Computed values

- KCuIn2S4 in I-4: r2SCAN cell volume V 407.8 Å³, number of atoms in the cell 16